First-principles data

When the point defect N(Se) in CdGa4As4Se (R3m) is calculated with HSE06 hybrid DFT, the transition level above valence band (0/-1) is 0.04 eV and the transition level below conduction band (0/-1) is 1.07 eV.

We ran HSE06 hybrid DFT on the point defect Al(i) in ordered In0.25Al0.75Sb (P-43m) (remark: further charges may be stable) and found that its transition level above valence band (+3/+2) is 0.11 eV, its transition level below conduction band (+3/+2) is 1.40 eV, its transition level above valence band (+2/+1) is 0.34 eV, its transition level below conduction band (+2/+1) is 1.17 eV, its transition level above valence band (+1/0) is 1.48 eV and its transition level below conduction band (+1/0) is 0.03 eV.

When the point defect V(Li) in lithium ditungstate (P-1) (Wyck. 2i, x/a = 0.31, y/b = 0.24, z/c = 0.4) is calculated with HSE06 hybrid DFT, the transition level above valence band (+1/0) is 0.85 eV, the transition level below conduction band (+1/0) is 4.26 eV, the transition level above valence band (0/-1) is 0.89 eV and the transition level below conduction band (0/-1) is 4.22 eV.

We ran PBE0 on a H(i)-V(Al) pair in aluminium nitride and found that its transition level above valence band (+1/0) is 1.43 eV, its transition level above valence band (0/-1) is 2.26 eV and its transition level above valence band (-1/-2) is 2.67 eV.

When the point defect K(Ba) in ordered Ba0.25Sr0.75F2 (Pm-3m) is calculated with HSE06 hybrid DFT (remark: further charges may be stable), the transition level above valence band (0/-1) is 0.99 eV and the transition level below conduction band (0/-1) is 7.64 eV.

We ran r2SCAN with HSE06 band edges on the point defect O(Sb) in Hf2Pd2AlSb (I-42d) (remark: further charges may be stable) and found that its transition level above valence band (0/-1) is 0.24 eV and its transition level below conduction band (0/-1) is 0.45 eV.

When a H(i)-F(O) pair in α-tin(II) oxide is calculated with HSE06 hybrid DFT, the transition level above valence band (+2/0) is 0.29 eV.

We ran DD-RSH-CAM on the point defect Ta(i) in T-yttrium orthotantalate (remark: further charges may be stable) and found that its transition level above valence band (+5/+4) is 3.61 eV, its transition level below conduction band (+5/+4) is 3.76 eV, its transition level above valence band (+4/+3) is 3.81 eV, its transition level below conduction band (+4/+3) is 3.55 eV, its transition level above valence band (+3/+1) is 4.69 eV and its transition level below conduction band (+3/+1) is 2.68 eV.

When the point defect Mn(Cu) in Cu2SiTe3 (Cc) (Wyckoff site 4a, x = 0.01, y = 0.25, z = 0.5) is calculated with r2SCAN+rVV10 with HSE06 band edges, the transition level above valence band (+1/0) is 0.75 eV and the transition level below conduction band (+1/0) is 0.12 eV.

When O vacancy in Sb2(SO4)3 (P21/c) (site 4e at 0.21 0.06 0.07) is calculated with r2SCAN with HSE06 band edges (remark: further charges may be stable), the transition level above valence band (+2/0) is 1.87 eV and the transition level below conduction band (+2/0) is 3.71 eV.

When Si on Mg's site in Ba4MgSi2N6 (Fddd) is calculated with HSE06 hybrid DFT (remark: further charges may be stable), the transition level above valence band (+2/0) is 1.68 eV and the transition level below conduction band (+2/0) is 0.87 eV.

When the point defect O(i) in In6TeO12 (R-3) is calculated with HSE06 hybrid DFT, the transition level above valence band (+2/+1) is 0.98 eV, the transition level below conduction band (+2/+1) is 1.89 eV, the transition level above valence band (+1/0) is 1.07 eV, the transition level below conduction band (+1/0) is 1.80 eV, the transition level above valence band (0/-2) is 2.79 eV and the transition level below conduction band (0/-2) is 0.08 eV.

When the point defect Fe(Ca) in SrCa5O6 (C2/m) (Wyckoff position 4h (0, 0.17, 0.5)) is calculated with HSE06 hybrid DFT, the transition level above valence band (+2/+1) is 0.37 eV, the transition level below conduction band (+2/+1) is 4.82 eV, the transition level above valence band (+1/0) is 2.34 eV, the transition level below conduction band (+1/0) is 2.85 eV, the transition level above valence band (0/-1) is 4.74 eV and the transition level below conduction band (0/-1) is 0.46 eV.

We ran HSE06 hybrid DFT on the point defect Ga(Pr) in cuspidine-type Pr4Ga2O9 (Wyckoff position 4e at (0.17, 0.62, 0.57)) (remark: 4f levels left out) and found that its transition level above valence band (+3/+2) is 0.93 eV, its transition level below conduction band (+3/+2) is 4.22 eV, its transition level above valence band (+2/0) is 1.33 eV, its transition level below conduction band (+2/0) is 3.82 eV, its transition level above valence band (0/-2) is 3.99 eV and its transition level below conduction band (0/-2) is 1.16 eV.

We ran HSE06 hybrid DFT on the point defect Mg(In) in Ag2InAlTe4 (I-4) and found that its transition level above valence band (0/-1) is 0.05 eV and its transition level below conduction band (0/-1) is 1.48 eV.

We ran HSE06 hybrid DFT on V on Sc's site in Sc2W3O12 (Pbcn) and found that its transition level above valence band (+2/+1) is 1.01 eV, its transition level below conduction band (+2/+1) is 4.74 eV, its transition level above valence band (+1/0) is 2.36 eV, its transition level below conduction band (+1/0) is 3.39 eV, its transition level above valence band (0/-1) is 4.50 eV and its transition level below conduction band (0/-1) is 1.24 eV.

When a Ti(Ga)-Si(Ga) pair in monoclinic gallium sesquioxide is calculated with PBE0, the transition level above valence band (+2/+1) is 3.62 eV.

When Mg on Zn's site next to N on O's site in wurtzite ZnO (P63mc) is calculated with HSE06 hybrid DFT (remark: the host may rearrange around Mg_Zn–N_O(+3)), the transition level above valence band (+3/0) is 0.49 eV and the transition level below conduction band (+3/0) is 2.05 eV.

We ran r2SCAN with HSE06 band edges on the point defect Mg(Al) in Al5As3S3 (Pmm2) (at (x, y, z) = (0, 0.35, 0.03), Wyckoff 2g) (remark: further charges may be stable) and found that its transition level above valence band (0/-1) is 0.71 eV and its transition level below conduction band (0/-1) is 1.59 eV.

We ran HSE06 hybrid DFT on the point defect V(Zn) in MgZn2O3 (Imm2) (remark: further charges may be stable) and found that its transition level above valence band (0/-1) is 0.60 eV and its transition level below conduction band (0/-1) is 2.61 eV.

We ran HSE06 hybrid DFT on P vacancy in Ga7AlP8 (F-43m) (site 16e at 0.88 0.88 0.88) (remark: further charges may be stable) and found that its transition level above valence band (+3/+1) is 0.26 eV, its transition level below conduction band (+3/+1) is 2.01 eV, its transition level above valence band (+1/0) is 1.32 eV, its transition level below conduction band (+1/0) is 0.95 eV, its transition level above valence band (0/-1) is 1.34 eV and its transition level below conduction band (0/-1) is 0.93 eV.

We ran PBE0 on a Sn(Ga)-F(O) pair in indium gallium zinc oxide (P2/m) (ordered alloy phase) and found that its transition level above valence band (+2/0) is 3.11 eV.

We ran HSE06 hybrid DFT on a Si(i)-Sb(Si) pair in elemental silicon (remark: Sb_Si–Si_i(+1) is lower with its parts further apart) and found that its transition level above valence band (+2/+1) is 0.35 eV, its transition level below conduction band (+2/+1) is 0.79 eV, its transition level above valence band (+1/0) is 0.81 eV and its transition level below conduction band (+1/0) is 0.34 eV.

When Li on Hg's site in CuHg2AlTe4 (Pmn21) is calculated with r2SCAN+rVV10 with HSE06 band edges, the transition level above valence band (0/-1) is 0.03 eV and the transition level below conduction band (0/-1) is 0.98 eV.

We ran PBE0 on a Mg(Hf)-Lu(Hf) pair in monoclinic hafnium(IV) oxide (remark: the host may rearrange around Lu_Hf–Mg_Hf(-1)) and found that its transition level above valence band (-1/-3) is 2.01 eV.

We ran r2SCAN with HSE06 band edges on the point defect Sn(Bi) in KBi2CuS4 (Cmc21) (Wyckoff site 4a, x = 0, y = 0.35, z = 0.21) (remark: further charges may be stable) and found that its transition level above valence band (+1/-1) is 0.76 eV and its transition level below conduction band (+1/-1) is 0.74 eV.

When the point defect F(S) in NbS4 (C2/c) (at (0.23, 0.31, 0.76), Wyckoff 8f) is calculated with DD-RSH-CAM (remark: further charges may be stable), the transition level above valence band (0/-1) is 0.61 eV and the transition level below conduction band (0/-1) is 1.25 eV.

We ran r2SCAN meta-GGA on a Na(Mg)-N(O) pair in magnesium monoxide (remark: N_O–Na_Mg(+4) may not be converged) and found that its transition level above valence band (+4/+3) is -0.84 eV.

When Ca on Y's site next to a vacancy of O in cubic Y2O3 (Ia-3) is calculated with r2SCAN meta-GGA (remark: at or just beyond a band edge in HSE06), the transition level above valence band (-1/-2) is 4.88 eV.

We ran HSE06 hybrid DFT on interstitial O in In6WO12 (R-3) and found that its transition level above valence band (0/-2) is 2.41 eV and its transition level below conduction band (0/-2) is 1.35 eV.

When the point defect P(Ga) in ordered Ga0.25Al0.75P (P-43m) is calculated with r2SCAN with HSE06 band edges, the transition level above valence band (+2/+1) is 1.14 eV, the transition level below conduction band (+2/+1) is 1.18 eV, the transition level above valence band (+1/0) is 1.54 eV, the transition level below conduction band (+1/0) is 0.78 eV, the transition level above valence band (0/-1) is 2.14 eV and the transition level below conduction band (0/-1) is 0.18 eV.

We ran r2SCAN+rVV10 with HSE06 band edges on the point defect Mg(Cu) in CuTiPSe5 (P-1) (Wyck. 2i, x/a = 0.04, y/b = 0.35, z/c = 0.37) and found that its transition level above valence band (+1/0) is 0.44 eV and its transition level below conduction band (+1/0) is 0.49 eV.